First-principles data

[r²SCAN+rVV10 shifted to the HSE06 gap] BaTa2Se6 (No. 162): n(E ⊥ c) at 589 nm = 3.98, refractive index at 589 nm for light polarized along c = 3.65
[HSE] Ca2MgI6 (No. 162): computed monolayer band gap = 4.73 eV
[r²SCAN] Ca2Zn3In (Cm): elastic tensor component C44 = 32.9 GPa, elastic tensor component C55 = 28.7 GPa, elastic tensor component C66 = 31.6 GPa, elastic tensor component C15 = -0.4 GPa, elastic tensor component C25 = 11.6 GPa, elastic tensor component C35 = -2.5 GPa
[r²SCAN] ZnIn2 (No. 225): unscreened Drude plasma frequency ħω_p = 8.59 eV, lowest plasmon energy = 11.20 eV, negative of the ratio of the real to the imaginary part of the permittivity at 633 nm = 1.9, solar absorptance of an opaque sample = 18 %, luminous transmittance T_lum for a 10 nm thin film = 18 %, avg. Im ε_inter for λ from 800 to 2500 nm = 40
[r²SCAN+rVV10] AuCd7Sb16 (I222), (010) surface: vacuum work function = 4.57 eV
[GGA-PBEsol] CaHfAu2 (No. 123): min. optical phonon freq. at Γ (imag. as negative) = 66.15 cm-1
[r²SCAN] Y11Ir5O28 (No. 1): cohesive energy Ec including the spin-orbit interaction = 6.35 eV atom⁻¹
[r²SCAN with spin–orbit coupling] monoclinic Cu2SiS3 (Cc), holes: Seebeck coefficient at 900 K and a carrier concentration of 1e+18 cm⁻³ = 787 uV/K, Seebeck coefficient at 900 K and a carrier concentration of 1e+19 cm⁻³ = 589 uV/K, Seebeck coefficient at 900 K and a carrier concentration of 1e+20 cm⁻³ = 392 uV/K, Seebeck coefficient at 900 K and a carrier concentration of 1e+21 cm⁻³ = 201 uV/K
[MS-B86bl] Be4IrAl (No. 216): computed electronic band gap = 0.78 eV
[r²SCAN+rVV10] Pa(110) (I4/mmm) with a Ta2N(0001) (P-31m) overlayer: work of separation = 4.69 J/m², shortest distance across the interface = 3.01 Å, work function of the film minus that of the substrate = 1.21 eV
[GW (G0W0 from r²SCAN)] Zn2Sn2SbP3 (C2): computed electronic band gap = 1.07 eV
[r²SCAN] YScRuPt (P4mm): ruthenium electric field gradient (Vzz) = 2.71 ×10²¹ V/m², Ru-site field-gradient asymmetry parameter = 0.00, Ru quadrupolar coupling magnitude = 30.1 MHz, highest Ru NQR frequency = 9.03 MHz